Computed values

## CsCl-type CoSi, rhenium-for-cobalt substitution, 1 in 16
GGA-PBEsol results
density of states within about 0.4 eV of the Fermi level: 0.657 states/eV per atom
spin polarisation near the Fermi level: -26.05 %
net spin moment of the cell: 5.957 μB
largest spin moment on one atom: 0.740 μB

## Sn5Ge8Si (Imm2)
SG4 results
density of states within about 0.4 eV of the Fermi level: 0.103 states/eV per atom

## Zr2Mn2GaGeC2 (P3m1, trigonal), 2 + 2 superlattice
GGA-PBEsol results
density of states within about 0.4 eV of the Fermi level: 0.548 states/eV per atom
spin polarisation near the Fermi level: -20.22 %
largest spin moment on one atom: 1.406 μB

## Heusler FeCo2Ga, nickel-for-cobalt substitution, 1 in 16
SOGGA results
density of states within about 0.4 eV of the Fermi level: 0.583 states/eV per atom
spin polarisation near the Fermi level: -30.72 %
net spin moment of the cell: 40.44 μB
largest spin moment on one atom: 2.747 μB

## CsMnFeO6 (P-31m), on the lattice of CsMnOsO6
GGA-PBEsol results
density of states within about 0.4 eV of the Fermi level: 0.469 states/eV per atom
spin polarisation near the Fermi level: 27.96 %
largest spin moment on one atom: 1.462 μB

## Mo3VS6Se2 (P3m1, trigonal), neutral molybdenum vacancy (site 2 of 3), 36-atom cell
LDA (VWN) results
density of states within about 0.4 eV of the Fermi level: 0.429 states/eV per atom
spin polarisation near the Fermi level: -4.63 %
net spin moment of the cell: 1.634 μB
largest spin moment on one atom: 0.498 μB

## SrZn3 (C2/m, monoclinic), aluminum-for-zinc substitution (site 3 of 3), 1 in 27
GAM results
density of states within about 0.4 eV of the Fermi level: 0.503 states/eV per atom

## La2CuIn7 (P4mm, tetragonal)
GGA-PBEsol results
density of states within about 0.4 eV of the Fermi level: 0.422 states/eV per atom

## AlB2-type NbB2
DFT-LDA results
density of states within about 0.4 eV of the Fermi level: 0.329 states/eV per atom

## MoNi7 (Fm-3m, cubic), lead-for-molybdenum substitution, 1 in 4
HSE results
density of states within about 0.4 eV of the Fermi level: 0.443 states/eV per atom
spin polarisation near the Fermi level: 28.56 %
net spin moment of the cell: 19.47 μB
largest spin moment on one atom: 1.212 μB

## Sr3MgAl8 (R3m), Tl substituting for Al (site 2 of 4), 1 in 32
OFR2 results
density of states within about 0.4 eV of the Fermi level: 0.540 states/eV per atom

## ZrNb2N (P4/nmm)
GGA-PBEsol results
density of states within about 0.4 eV of the Fermi level: 0.765 states/eV per atom

## Hf2Zr4Ga3N3 (P1, triclinic)
DFT-LDA results
density of states within about 0.4 eV of the Fermi level: 0.378 states/eV per atom

## NbMo2Se4Te2, neutral tellurium on the selenium site (next to 2 Mo and 1 Nb) in a sheet, 27-atom cell
GGA-PBEsol results
density of states within about 0.4 eV of the Fermi level: 0.456 states/eV per atom

## Ti7Ni3 (P63mc, hexagonal)
HSEsol results
density of states within about 0.4 eV of the Fermi level: 0.857 states/eV per atom

## LaPd4Se2 (P42/mnm, tetragonal), barium-for-lanthanum substitution, 1 in 4
GGA-PBEsol results
density of states within about 0.4 eV of the Fermi level: 0.518 states/eV per atom

## MgFeIr (Imma, orthorhombic), spins up-down-up-down
DFT-LDA results
density of states within about 0.4 eV of the Fermi level: 1.062 states/eV per atom
largest spin moment on one atom: 1.786 μB
energy relative to the parallel start: 62.71 meV per Fe atom

## La4SiSbS2 (Imma, orthorhombic)
r²SCAN results
density of states within about 0.4 eV of the Fermi level: 0.368 states/eV per atom

## AgIn5 (I4/mcm, tetragonal), at 3 GPa
MS1 results
remark: doubtful
density of states within about 0.4 eV of the Fermi level: 0.335 states/eV per atom

## Ca2Pt7GaSi3 (I-4m2, tetragonal)
DFT-LDA results
density of states within about 0.4 eV of the Fermi level: 0.289 states/eV per atom

## Ti2ZrMoSe7Te (Pm, monoclinic)
r²SCAN results
density of states within about 0.4 eV of the Fermi level: 0.460 states/eV per atom

## Ag6Al (R-3, rhombohedral), neutral aluminum vacancy, 28-atom cell
GGA-PBEsol results
density of states within about 0.4 eV of the Fermi level: 0.288 states/eV per atom

## Co2ZrSi2 (I4/mmm, tetragonal), beryllium-for-cobalt substitution, 1 in 10
GGA-PBEsol results
density of states within about 0.4 eV of the Fermi level: 0.561 states/eV per atom

## Sc2RuNi (Fm-3m), Mg substituting for Sc, 1 in 16
r2SCAN+SOC results
density of states within about 0.4 eV of the Fermi level: 0.404 states/eV per atom

## Al2NbW5 (Cmmm, orthorhombic)
r²SCAN results
density of states within about 0.4 eV of the Fermi level: 0.653 states/eV per atom
shear modulus (Hill average): 89.31 GPa
Young's modulus (Hill average): 238.0 GPa
Poisson's ratio (Hill average): 0.333
longitudinal speed of sound in a polycrystal: 5.051 km/s
transverse speed of sound in a polycrystal: 2.530 km/s

## Hf5Mo5Ge6 (P321, trigonal), neutral hafnium vacancy (15-fold site), 32-atom cell
r2SCAN+SOC results
density of states within about 0.4 eV of the Fermi level: 0.554 states/eV per atom

## A15 Mo3Si (Pm-3n)
GGA-PBEsol results
density of states within about 0.4 eV of the Fermi level: 0.483 states/eV per atom

## Ni8CuAu3 (P-6m2), at 3 GPa
GGA-PBEsol results
density of states within about 0.4 eV of the Fermi level: 1.716 states/eV per atom
spin polarisation near the Fermi level: -39.77 %
largest spin moment on one atom: 0.418 μB

## Zr5C4O (C2/m, monoclinic), silicon-for-carbon substitution (site 1 of 2), 1 in 12
optB88-vdW results
density of states within about 0.4 eV of the Fermi level: 0.296 states/eV per atom

## Ca2Pt4NiGe3 (P-4m2), neutral H interstitial, 30-atom cell
r²SCAN results
density of states within about 0.4 eV of the Fermi level: 0.549 states/eV per atom

## BaLa5Te8 (I-4, tetragonal)
WC results
density of states within about 0.4 eV of the Fermi level: 0.729 states/eV per atom

## TaTiNb16 (C2/m, monoclinic)
rev-vdW-DF2 results
density of states within about 0.4 eV of the Fermi level: 1.465 states/eV per atom